DFT results

Q: What does diffusion Monte Carlo on cohesion (with LDA's fixed nodes) give for CaAl2O4 (P21/c)?
A: The DMC cohesive energy is 6.22 eV per atom.